| Formula | Symmetry | Functional | A({001})/A_total from the Wulff construction [%] |
|---|---|---|---|
| Fe5Ge2B | I4/mcm | r2SCAN | 5.3 |
| Zr3As | P42/n | r2SCAN | 3.8 |